Simulation summary

Within DFT (r2SCAN), KF (Fm-3m) is found to have an E_hull of 0.0 meV per atom, an E_coh per atom of 3.79 eV atom⁻¹ and a volumetric mass density of 2.57 g cm⁻³. When it is measured, the cohesive energy is 175.8 kcal/mol and the density is 2.48 g/cm³ (carobbiite). triclinic O7Si2V2 (P-1, #2) was studied in r²SCAN+U, where its E_hull equals 44 meV per atom and its volumetric mass density equals 3.77 g cm⁻³.